triclinic C14H12Cl2N2O (P-1, triclinic) by r²SCAN+rVV10 => energy above the convex hull 305 meV atom⁻¹, cohesive energy per atom 4.96 eV atom⁻¹, D_calc 1.52 g/cm^3
monoclinic Sr5C4S (Cm, monoclinic) by r2SCAN => shortest C–C distance 1.27 Å, nearest-neighbour Sr–C distance 2.65 Å, nearest-neighbour Sr–S distance 2.88 Å
tetragonal Ti6Rh2Mn3Co (I4mm, tetragonal) by r2SCAN => polycrystalline longitudinal sound velocity 6.650 km/s, transverse sound velocity vt of the polycrystalline aggregate 3.558 km/s, Debye temperature from elastic constants 497.0 K
lanthanum copper oxysulfide (102) (P4/nmm) on an aluminum phosphide (100) (F-43m) substrate by r²SCAN+rVV10 with HSE06 band edges => valence band step from the substrate to the film 0.0490 eV, conduction band step from the substrate to the film 0.640 eV
1T-HfS2 (P-3m1, trigonal) by r²SCAN+rVV10 => splitting of the top two valence bands 0.09 eV
hexagonal Mg3RhAl3Ge2 (P-62m, hexagonal) by r2SCAN => ⟨ε2^inter⟩ (800–2500 nm) 16
monoclinic TaNb2Te5 (C2/m, monoclinic) by r²SCAN+rVV10 => D_calc 7.81 g/cm^3, energy relative to competing phases 7 meV atom⁻¹, cohesive energy per atom 4.80 eV atom⁻¹, density of states at the Fermi energy 0.36 per eV per atom
monoclinic Ba2Ru3O10 (C2/m, monoclinic), at 600 K by r2SCAN => lattice contribution to the thermal conductivity 1.1 W m⁻¹ K⁻¹, isotopically pure lattice thermal conductivity 1.1 W m⁻¹ K⁻¹, lattice thermal conductivity at a grain size of 100 nm 1.0 W m⁻¹ K⁻¹, phonon thermal diffusivity Dph 0.37 mm²/s, volumetric heat capacity at constant volume 2.97 MJ/(m³ K), heat-capacity-weighted phonon–phonon linewidth in per cent of frequency 7.4